1. intermetallic Mg5In4Sn2 (Pbam): r2SCAN meta-GGA electrons per atom (filled shells, Sn 5p) 3.3, band centre from the Fermi level (filled shells, Sn 5p) -2.75 eV
2. intermetallic Y4FeZn (C2/c): r2SCAN meta-GGA electrons per atom (filled shells, Y 4d) 2.2, band centre from the Fermi level (filled shells, Y 4d) -1.27 eV, electrons per atom (filled shells, Fe 3d) 6.8, band centre from the Fermi level (filled shells, Fe 3d) -2.18 eV, electrons per atom (filled shells, Zn 3d) 9.9, band centre from the Fermi level (filled shells, Zn 3d) -7.10 eV
3. Bi2O2Se (C2/c), Bi on Se's site: r2SCAN+rVV10 with HSE06 band edges (remark: further charges may be stable) zero phonon line (hole capture at charge -1) 1.06 eV, relaxation energy (hole capture at charge -1) 0.37 eV, mean phonon energy (hole capture at charge -1) 22 meV, lower bound on the Huang Rhys factor (hole capture at charge -1) 16.6, classical barrier to nonradiative capture (hole capture at charge -1) 0.32 eV, emission peak if radiative (hole capture at charge -1) 0.69 eV
4. thulium magnesium carbide Tm2MgC (R-3m): r2SCAN meta-GGA bulk modulus 59 GPa
5. CdIn2GeN4 (Pc): r2SCAN meta-GGA magnetic moment 0.00 μB/atom
6. tantalum oxide nitride (C2/m), v_N defect, Wyckoff 4i, at 0.05 0 0.86 in direct coordinates: r2SCAN with HSE06 band edges (remark: further charges may be stable) transition level above valence band (+3/+1) 2.41 eV, transition level below conduction band (+3/+1) 0.96 eV
7. GeSiC2 (R3m), under uniaxial strain of -1% in the [0001] direction: r2SCAN meta-GGA lowest optical phonon at the zone centre (negative if imaginary) 174.2 cm⁻¹, mean lattice thermal conductivity at 300 K 202.9 W/(m K), lattice thermal conductivity across the c axis at 300 K 233.8 W/(m K), lattice thermal conductivity along the c axis at 300 K 141.2 W/(m K), mean lattice thermal conductivity at 300 K with a single isotope of each element 268.6 W/(m K)
8. intermetallic Rh2MnAl (P4/mmm): r2SCAN meta-GGA electrons per atom (filled shells, Rh 4d) 8.5, band centre from the Fermi level (filled shells, Rh 4d) -2.74 eV, electrons per atom (filled shells, Mn 3d) 5.5, band centre from the Fermi level (filled shells, Mn 3d) -2.80 eV, electrons per atom (filled shells, Al 3p) 2.2, band centre from the Fermi level (filled shells, Al 3p) -3.83 eV